compound & space group & case & theory & compression modulus [GPa] \\
\hline
InGaN2 & R-3m & -1% biaxial strain in the (0001) plane & DFT-PBEsol & 214 \\